Calculated properties

[DFT-r2SCAN] SmCd4In in #216 (remark: 4f moments left out): magnetic moment = 0.00 μB/formula unit
[DFT-r2SCAN] FeCo2 in #12: magnetic moment = 6.47 μB/formula unit
[DFT-r2SCAN] CaTi2Au3 in #123 (remark: another spin order may be lower): magnetic moment = 2.31 μB/formula unit
[r2SCAN+rVV10] Rb2LiRhBr6 in #164: magnetic moment = 0.00 μB/formula unit
[r2SCAN+rVV10] FePd4 in #87: magnetic moment = 4.58 μB/formula unit
[r2SCANh] CaZn31O16Se16 in #5: magnetic moment = 0.00 μB/formula unit
[DFT-PBEsol] Zr4GaC2 in #63: magnetic moment = 0.00 μB/formula unit
[DFT-r2SCAN] Na3Cd2TcO6 in C2/m: magnetic moment = 0.00 μB/formula unit
[DFT (LDA)] CdMn2SnO6 in R3: magnetic moment = 7.88 μB/formula unit
[DFT-r2SCAN] Hf2Zr2C3 in C2/c: magnetic moment = 0.00 μB/formula unit
[r2SCAN+U+rVV10] Zn(IO3)2 in #4: magnetic moment = 0.00 μB/formula unit
[DFT-r2SCAN] AuBe7Si in #164: magnetic moment = 0.00 μB/formula unit
[r2SCAN+D4] (NO2)ClF4 in I4/mcm: magnetic moment = 0.00 μB/formula unit
[DFT-r2SCAN] Ni4Hf4S11 in P-3m1 (remark: the magnetic order is undecided): magnetic moment = 0.00 μB/formula unit
[r2SCAN+rVV10] Sn2TaF9 in P-3m1: magnetic moment = 0.00 μB/formula unit
[DFT-r2SCAN] K2S2O8 in #2: magnetic moment = 0.00 μB/formula unit
[DFT-PBEsol] Mn4Co3Ni in #123: magnetic moment = 16.58 μB/formula unit
[DFT-r2SCAN] BaCaFe in #11 (remark: another spin order may be lower): magnetic moment = 2.28 μB/formula unit
[DFT (LDA)] K3Mo10O30 in C2/m: magnetic moment = 0.00 μB/formula unit
[DFT-r2SCAN] Sn2Nb2O7 in #12: magnetic moment = 0.00 μB/formula unit
[DFT-r2SCAN] brannerite-type MgV2O6: magnetic moment = 0.00 μB/formula unit
[DFT-r2SCAN] Sc2NS in #194: magnetic moment = 0.00 μB/formula unit
[DFT-r2SCAN] K2Hf3ZrO9 in C2/m: magnetic moment = 0.00 μB/formula unit
[DFT-r2SCAN] ScMnAl in Imma: magnetic moment = 0.00 μB/formula unit
[DFT-HSE06] GeSi2O6 in #15: magnetic moment = 0.00 μB/formula unit
[DFT-PBEsol] Ca2Nb2O6F in #227 (remark: the magnetic order is undecided): magnetic moment = 0.92 μB/formula unit
[DFT-r2SCAN] Rh7Sn in Fm-3m: magnetic moment = 0.00 μB/formula unit
[DFT-r2SCAN] Na4HgNiO3 in P4/mmm: magnetic moment = 0.00 μB/formula unit
[DFT-r2SCAN] Sn3Ge2 in #166: magnetic moment = 0.00 μB/formula unit
[DFT-r2SCAN] Ti2SiP in #11: magnetic moment = 0.00 μB/formula unit
[DFT-HSE06] CeHfSbO6 in P312 (remark: the magnetic order is undecided): magnetic moment = 1.00 μB/formula unit
[r2SCAN+U] PdCr2O6 in P42/mnm: magnetic moment = 4.00 μB/formula unit